Simulation summary

DFT-r2SCAN run on BaSrCa2Zn2Te6 in Amm2 finished: ε(0) = 13.5
DFT-r2SCAN run on Sm4Si2O7Se3 in I41/amd finished: hole eff. mass (ab plane) = 1.2 m_0, m*_h,∥c = 0.84 m_0
r2SCAN+U run on bismuth chromium titanium oxide (BiCrTiO6) in P42nm finished: phonon free energy F_ph(50 K) = 69 meV/atom, phonon free energy F_ph(100 K) = 68 meV/atom, phonon free energy F_ph(200 K) = 61 meV/atom, phonon free energy F_ph(298 K) = 46 meV/atom, phonon free energy F_ph(600 K) = -34 meV/atom, phonon free energy F_ph(1000 K) = -195 meV/atom
DFT-r2SCAN run on In4AlAsSb4 in R3m finished: lowest zone-centre optic mode frequency (negative when imaginary) = 28.11 cm^-1
DFT-HSE06 run on Pt4AuIn intermetallic in P21/m finished: calculated energy band gap = 0.00 eV
r2SCAN with HSE06 band edges run on lithium scandate in I41/amd, Li_{Sc} finished: zero-phonon line energy E_ZPL for capture of an electron by the defect with charge -1 = 4.43 eV, Franck-Condon shift d_FC for capture of an electron by a center of charge -1 = 1.36 eV, average phonon energy ⟨ħω⟩ for electron trapping at a defect of charge -1 = 62 meV, lower limit of the Huang-Rhys parameter for electron capture at q = -1 = 21.9, classical nonradiative multiphonon (NMP) barrier for electron capture in charge state -1 = 1.74 eV, PL band maximum ħω_max for radiative capture of a CBM electron in charge state -1 = 3.07 eV
r2SCAN + SOC run on zirconium selenide (ZrSe5) in Cmcm (remark: The undoped crystal's own electrons and holes change the coefficient by 10 μV/K or more up to 10¹⁸ per cm³ at 300 K, up to 10¹⁹ at 600 K and up to 10²⁰ at 900 K, and the second set's often at heavier doping and lower temperature too. Those values, of which some even have their sign reversed, hang on the gap, and on giving electrons and holes the same relaxation time. r2SCAN usually makes a gap too narrow. HSE06 gives these bands a gap of 0.19 eV) finished: relaxation-time-normalized electrical conductivity of the undoped crystal at 300 K = 0.49 ×10¹⁸ per Ω m s, relaxation-time-normalized electrical conductivity of the undoped crystal at 600 K = 4.1 ×10¹⁸ per Ω m s, relaxation-time-normalized electrical conductivity of the undoped crystal at 900 K = 9.7 ×10¹⁸ per Ω m s
DFT-r2SCAN run on ordoñezite (zinc antimonate), T = 300 K finished: phononic part of the thermal conductivity for heat flow along the crystallographic a axis = 19 W/(m·K), κ_L,b = 19 W/(m·K), lattice thermal conductivity along the c axis = 20 W/(m·K)